First-principles data

At the r2SCAN level, Sc2S3 (scandium sesquisulfide) [C2/c, no. 15] (600 K) shows a lattice thermal conductivity (kL) of 2.6 W/(m·K), a lattice thermal conductivity without isotope scattering of 2.6 W/(m·K), a lattice thermal conductivity of a polycrystal with 100 nm grains of 2.0 W/(m·K), a lattice contribution to the thermal diffusivity of 1.4 mm²/s, a volumetric heat capacity at constant volume of 1.89 MJ/(m³ K) and an anharmonic linewidth/frequency (heat-capacity-weighted, %) of 3.8.
According to HSE06+D3(BJ), TaTi3Se6Te2 [P-6m2] (on the lattice of TaMo3Se6Te2) has a theoretical band gap of 0.00 eV.
According to r2SCAN, Pt2Pd5 [C2/m] has an electronic density of states near the Fermi level (within about 0.2 eV) of 1.862 states/eV per atom.
When AgO (P21/c) is measured, the density is 7.5 g/cm³ (298 K). At the r2SCAN level, AgO [I41/a] shows a shear modulus G of 22.8 GPa, a Young's modulus of 62.5 GPa, a Poisson's coefficient ν of 0.37, a crystal density of 7.65 g/cm^3, a bulk modulus of 81.8 GPa and a universal anisotropic index of 0.88.
According to r2SCAN, AlFe2Si [Fm-3m, no. 225] has a plasma frequency of 5.24 eV, a root mean square (RMS) electron velocity on the Fermi surface of 4.25 ×10⁵ m/s, a ρ·λ of 8.47 ×10⁻¹⁶ Ω m² and a degree of spin polarization of the current of -7 %.
According to r2SCAN+rVV10, FMnSe [P3m1, no. 156] (under +1.5% shear between [11-20] and [1-100]) has a frequency of the lowest Γ-point optical mode (negative values denote imaginary frequencies) of 147.0 cm⁻¹.
According to r2SCAN, the (100) surface of Tl (thallium metal) [Im-3m, no. 229] (terminated by half a plane of Tl over Tl) has a half the trace of the surface stress tensor (tensile positive) of 0.5 N/m.
At the a dielectric-dependent hybrid with spin–orbit coupling level, the BaGe0.25Hf0.75O3/LaY0.5Al0.5O3 heterojunction, coherently strained to (001)-oriented BaGe0.25Hf0.75O3 (remark: this method failed a lab check: barrier for electrons) shows a conduction band step from the first layer to the second layer of 1.064 eV.